Calculated properties

* LiHgBr3 (Pnma): r2SCAN+rVV10 total magnetic moment 0.00 μB/formula unit
* KTiBi (P4/nmm): PBE total magnetic moment 0.00 μB/formula unit